DFT results

Within r2SCAN, CaAl2TaS6 (P-1) is found to have an atomic volume of 23 Å3/atom.

La2Co4Sb3As (Amm2) was studied in r2SCAN+rVV10, where its atomic volume equals 19 Å3/atom.

In4P3As (P3m1) was studied in rev-vdW-DF2, where its atomic volume equals 27 Å3/atom.

Rh5IrPt4 (P4/mmm) was studied in r2SCAN, where its atomic volume equals 14 Å3/atom.